Computed values

When the (0001) surface of Tl2SrTe2 in P-3m1 is calculated with r²SCAN+rVV10, the valence band maximum below the vacuum level is 4.04 eV. We ran HSE on Cl on O's site in AgIn(SO4)2 in C2/m (site 4i at 0.27 0 0.11) and found that its (1+/1-) transition level above the valence band is 2.23 eV and its (1+/1-) transition level below the conduction band is 2.08 eV. We ran r²SCAN+SOC on n-type carriers in CuBiLa2S5 in Pnma (remark: The undoped crystal's own electrons and holes change the coefficient by 10 μV/K or more up to 10¹⁸ per cm³ at 900 K, and the second set's often at heavier doping and lower temperature too. Those values hang on the gap, and on giving electrons and holes the same relaxation time. r2SCAN usually makes a gap too narrow. HSE06 gives these bands a gap of 1.56 eV) and found that its maximum PF/τ at room temperature is 6.7 ×10¹⁰ W/(m K² s), its maximum PF/τ at 600 K is 13 ×10¹⁰ W/(m K² s) and its maximum PF/τ at 900 K is 18 ×10¹⁰ W/(m K² s). We ran GGA-PBEsol on PbGe2Br6 in C2/m (remark: doubtful: it relaxed to a cell whose proportions differ from the given one's by over 8%) and found that its one-third of the trace of the high-frequency dielectric tensor is 3.647 and its long-wavelength index of refraction (isotropic average) is 1.910. We ran r²SCAN+rVV10 and r²SCAN on SnBaOTe in Pnma and found that its average ħω_LO is 21 meV. When Ce2Ni3Si5 in Ibam is calculated with r²SCAN, the C44 is 94.0 GPa, the C55 is 93.9 GPa and the C66 is 105 GPa. When Zn3Ba4F14 in P-62m is calculated with r²SCAN, the strongest infrared line wavenumber is 179 cm⁻¹, the integrated intensity of the strongest infrared absorption band is 849 km/mol, the infrared intensity sum is 4612 km/mol and the highest polar LO phonon frequency is 471 cm⁻¹. When GaPdCaGe2 in I4mm is calculated with r²SCAN, the minimum Pd–Ga interatomic distance is 2.44 Å, the minimum Pd–Ge interatomic distance is 2.49 Å and the minimum Ca–Ga interatomic distance is 3.28 Å. We ran r²SCAN+D3(BJ)-ATM on TaLiS3 in R3c (remark: doubtful) and found that its one-third of the trace of the high-frequency dielectric tensor is 12.31 and its long-wavelength index of refraction (isotropic average) is 3.508. We ran revM06 on BaAuBi in P63/mmc and found that its theoretical lowest direct band-gap energy E_dir is 0.878 eV. We ran HSE on Hf2MgB6 in P6/mmm and found that its softest optical mode frequency at q = 0 (negative if unstable) is 173.2 cm⁻¹. When BaCd2As2O8 in R-3 is calculated with r²SCAN, the electron density-of-states effective mass is 0.36 mₑ, the effective DOS Nc (T = 300 K) is 5.4e+18 cm^-3, the spacing of the two lowest CBs is 2.85 eV, the effective mass of holes is 3.8 mₑ, the mdh* is 7.2 mₑ and the effective density of states in the valence band at room temperature is 4.9e+20 cm^-3. We ran HSE on Si vacancy in MgCdSi2As4 in I-4 (site 2d at 0 0.5 0.75) (remark: further charges may be stable) and found that its (2+/0) transition level above the valence band is 0.60 eV, its (2+/0) transition level below the conduction band is 1.28 eV, its (0/3-) transition level above the valence band is 1.47 eV, its (0/3-) transition level below the conduction band is 0.41 eV, its (3-/4-) transition level above the valence band is 1.74 eV and its (3-/4-) transition level below the conduction band is 0.15 eV. We ran SCAN on ReWSe2Te2 in P3m1 and found that its electronic density of states near the Fermi level (within about 0.2 eV) is 0.342 states/eV per atom, its spin polarization near the Fermi level is 81.32 % and its largest atomic spin magnetic moment is 0.915 μ_B. When V2FeO4 in Fd-3m is calculated with r²SCAN+U+rVV10, the theoretical density is 4.87 g/cc and the E_compound − E_competing phases is -26 meV atom⁻¹. In experiments on it, the density is 4.89 g/cm³ (spinel, X-ray density). When Zn2AuGaTe4 in I-42m is calculated with r²SCAN+rVV10, the rms displacement of Zn along c at 298 K is 0.130 Å, the u_rms,⊥c(Zn, 298 K) is 0.130 Å, the rms displacement of Au along c at 298 K is 0.167 Å, the u_rms,⊥c(Au, 298 K) is 0.166 Å, the rms displacement of Ga along c at 298 K is 0.111 Å and the u_rms,⊥c(Ga, 298 K) is 0.114 Å. When SrCuCmSe3 in Cmcm is calculated with r²SCAN+rVV10, the electron effective mass m* is 0.73 mₑ. When Sn4AuPd3Y2 in P-4m2 is calculated with r²SCAN, the lateral contraction ratio ν is 0.41, the theoretical density is 8.85 g/cc and the bulk modulus under hydrostatic loading is 98.5 GPa. When BiAuSr in P63/mmc is calculated with HSE, the theoretical E_gap with SO coupling is 0.00 eV. When K2TeBr4I2 in C2/m is calculated with revTPSS, the theoretical lowest direct band-gap energy E_dir is 2.310 eV. When Gd2O2BrCl in P4mm is calculated with r²SCAN+rVV10, the electron density-of-states effective mass is 2.1 mₑ, the effective DOS Nc (T = 300 K) is 7.8e+19 cm^-3, the splitting between the lowest CB and the next like-spin CB is 0.14 eV, the absolute energy difference between the majority- and minority-spin conduction band edges is 0.07 eV, the effective mass of holes is 1.9 mₑ and the mdh* is 3.2 mₑ. When KYbBr3 in Pm-3m (+0.75% biaxial strain in the (111) plane) is calculated with HSE, the cell parameter a is 5.654 Å, the theoretical density is 4.152 g/cc, the avg. NN distance rNN is 3.057 Å, the shortest Yb–X distance (X in the first shell) is 2.827 Å, the maximum distance from Yb to its first-shell neighbors is 2.827 Å and the ε⊥ (normal to the (111) plane) is -0.824 %. When Zn3CuSc2 in Pmm2 is calculated with r²SCAN, the shear modulus is 53.0 GPa, the modulus of elasticity in tension is 133 GPa, the lateral contraction ratio ν is 0.25, the theoretical density is 5.81 g/cc, the bulk modulus under hydrostatic loading is 86.9 GPa and the elastic anisotropy index Aᵁ is 0.32. We ran r²SCAN on In4AuIr2 in R-3m and found that its average volume per atom is 21.4 A^3/atom. We ran r²SCAN+U on FeSeO3F in P21/c and found that its C46 is 2.3 GPa. When CsEuSe2O8 in R-3 is calculated with r²SCAN, the μ_Eu is 5.96 μ_B. When CsCaUBr6 in P-31c is calculated with r²SCAN+U shifted to the HSE06 gap, the ordinary refractive index at 589 nm is 1.72 and the index of refraction for c-polarized light (589 nm) is 1.70. When the (01-12) Y8SiSe4S3 surface in R-3m (outermost layer Y4SiSe2S, subsurface 2 Y) is calculated with r²SCAN, the work function φ is 2.76 eV. When SnCdPb2S4 in P4mm ((001)-plane biaxial strain: +1%) is calculated with WC, the ΔE vs. the undeformed cell is 2.296 meV atom⁻¹ and the average in-plane stress (σxx + σyy)/2 (tensile > 0) is 1.541 GPa. When ScYSr2S4 in P2/m is calculated with r²SCAN, the reflection dip wavelength λ_dip is 490 nm and the reflectivity at the dip is 4 %. When ScLaB12 in P4/mmm is calculated with r²SCAN, the C11 is 478 GPa, the C12 is 24.2 GPa, the C13 is 23.3 GPa, the C33 is 477 GPa, the C44 is 30.6 GPa and the C66 is 50.6 GPa. We ran r²SCAN+U on FeNa2CsO3 in Cmcm and found that its theoretical density is 4.22 g/cc and its E_compound − E_competing phases is 13 meV atom⁻¹.